First-principles data

crystal & space group & theory & remark & result \\
\hline
Ge2TeS6 & P2 & r²SCAN+rVV10 & - & magnetic moment per formula unit 0.00 μB \\
CsInI2 & Amm2 & r²SCAN+rVV10 & - & total spin moment 0.00 μB/formula unit \\
Na2Sn2S3 & No. 8 & r2SCAN & - & net magnetic moment 0.00 μB/formula unit \\
Co4Si & No. 87 & LDA & - & total magnetic moment 4.09 μB/formula unit \\
CsLiAg2Po2 & No. 12 & r²SCAN+rVV10 & - & magnetic moment 0.00 μB per formula unit \\
Cu3FeSe2S2 & No. 35 & PBEsol & another spin order may be lower & total magnetic moment 3.00 μB per formula unit \\
ScUO4 & No. 166 & PBEsol & the magnetic order is undecided & total spin moment 0.00 μB per formula unit \\
RhNiCu2 & No. 25 & HSE06 & another spin order may be lower & net moment per formula unit 1.96 μB \\
GaTi3N2 & P63/mmc & r2SCAN & - & total spin moment 0.00 μB per formula unit \\
Zr4NiSn & P4/mcc & r2SCAN & - & total spin moment per formula unit 0.10 μB \\
PdAu2F8 & P21/c & r2SCAN & - & total spin moment 0.00 μB per formula unit \\
FeTa4Te4 & No. 72 & r²SCAN+rVV10 & - & magnetic moment 0.00 μB per formula unit \\